We ran PET-OMat-S (machine-learned potential) on copper aluminium ditelluride [#84] and found that its formation energy is -0.23 eV per atom.

When KNaAl2Te2S2 [C2/c] is calculated with r²SCAN+rVV10, the formation energy is -1.15 eV per atom.

When RbTe3 [#12] is calculated with r2SCAN (remark: doubtful: it includes the strain energy of another functional's geometry), the formation energy is -0.49 eV per atom.

We ran mBEEF on BiMoN3 [#63] (remark: doubtful: it includes the strain energy of another functional's geometry) and found that its formation energy is 0.21 eV per atom.

When HfInLiPt [#216] is calculated with r²SCAN+rVV10, the formation energy is -0.84 eV per atom.

When RuSe6Sn2 [#139] is calculated with r²SCAN+rVV10, the formation energy is -0.17 eV per atom.

We ran r2SCAN on Co2Ho3Zn4 [#12] and found that its formation energy is -0.25 eV per atom.

We ran r²SCAN+rVV10 on FrH5K4 [#12] and found that its formation energy is -0.27 eV per atom.